crystal, space group, theory, result
In2Ga2AsP3, No. 6, MS2, volume of the unit cell 186.8 Å³; number of formula units Z 1
MgGeP2, I-42d, DFT-r2SCAN, volume of the unit cell (16 atoms) 352.5 Å³; volume per atom 22.03 Å³
WMoSi4, No. 123, DFT-HSE06, volume of the unit cell 79.79 Å³; number of formula units Z 1
NbRu4Zn2Ge, P4/mmm, HSEsol, volume of the unit cell 107.9 Å³; number of formula units Z 1
HfMo3S6Te2, No. 156, vdW-DF3-opt2, volume of the unit cell 244.0 Å³; number of atoms in the cell 12
KOs(PO4)2, C2/m, DFT-r2SCAN, volume of the unit cell 337.2 Å³; number of formula units Z 2
TiRu2Ir, No. 123, DFT-PBEsol, volume of the unit cell (Z = 1) 56.37 Å³; volume per atom 14.09 Å³
ScInAl2O6, No. 146, DFT-PBEsol, volume of the unit cell (hexagonal axes) 308.7 Å³; number of atoms in the cell 30
Li5SbO5, No. 12, PET-OMAD-S+D3(BJ) (machine-learned potential), volume of the unit cell (22 atoms) 207.1 Å³
TaCr2, No. 227, DFT-r2SCAN, volume of the unit cell 327.6 Å³; number of formula units Z 8
ZrRuSi, P-62m, DFT-PBEsol, volume of the unit cell (Z = 3) 140.1 Å³
C3H4N2I, No. 2, r²SCAN+D4, volume of the unit cell (Z = 2) 273.2 Å³
InGa3S4, No. 8, PET-OMat-S+D3(BJ) (machine-learned potential), volume of the unit cell 719.7 Å³; number of formula units Z 4
Au2Al3Zn, No. 224, rSCAN, volume of the unit cell 217.6 Å³; number of formula units Z 2; volume per atom 18.13 Å³
YSi2, P6/mmm, DFT-r2SCAN, volume of the unit cell 57.30 Å³; number of formula units Z 1
C7Si9, No. 160, DFT-r2SCAN, volume of the unit cell (hexagonal axes) 534.0 Å³; number of atoms in the cell 48